Q: What does r2SCAN+U give for MnCaP2O7 [No. 14]?
A: The effective electron mass at 12° to the [101] direction is 0.48 m_0, the electron m* (∥ b) is 0.53 m_0 and the [10−1]-direction electron mass is 0.56 m_0.

Q: What does r2SCAN give for Al2ScCON [No. 166]?
A: The electron mass m* in the basal (ab) plane is 1.3 m_0 and the electron m* (∥ c) is 3.8 m_0.

Task: estimate the r2SCAN result for CdLiPO4 [No. 33].
Answer: electron m* (∥ c) 0.43 m_0, effective electron mass in the a direction 0.43 m_0 and electron m* (∥ b) 0.58 m_0

Q: What does r2SCAN+U give for Cr2ScYO6 [No. 146]?
A: The electron mass m* in the basal (ab) plane is 3.6 m_0 and the electron m* (∥ c) is 3.5 m_0.

Q: What does r2SCAN give for Cu3DyPb2Sr2O8 [No. 123]?
A: The electron mass m* in the basal (ab) plane is 0.69 m_0 and the electron m* (∥ c) is 3.2 m_0.

Q: What does r2SCAN give for CdGeTeO6 [No. 163]?
A: The electron mass m* in the basal (ab) plane is 0.28 m_0 and the electron m* (∥ c) is 0.34 m_0.

Task: estimate the r2SCAN result for AmCu2LaSrO6 [No. 107].
Answer: electron mass m* in the basal (ab) plane 1.3 m_0

Q: What does r2SCAN give for Al6Sr2O11 [No. 58]?
A: The electron m* (∥ c) is 0.44 m_0, the effective electron mass in the a direction is 0.44 m_0 and the electron m* (∥ b) is 0.46 m_0.

Q: What does r2SCAN give for CuP4N7 [Pmn21]?
A: The electron m* (∥ c) is 1.0 m_0, the effective electron mass in the a direction is 1.1 m_0 and the electron m* (∥ b) is 5.8 m_0.

Q: What does r2SCAN+rVV10 give for ZrTlKS3 [No. 11]?
A: The electron m* (∥ b) is 0.45 m_0, the electron m* (∥ c) is 3.3 m_0 and the conduction-band effective mass along the bc-plane normal is 6.5 m_0.

Task: estimate the r2SCAN result for RhFr4O5 [No. 79].
Answer: electron mass m* in the basal (ab) plane 11 m_0

Task: estimate the r2SCAN result for Pb3As2O8 [No. 14].
Answer: electron m* (∥ b) 0.95 m_0, effective mass of electrons at an angle of 11° to the crystallographic c axis 3.0 m_0 and effective electron mass at 11° to the a* axis 5.9 m_0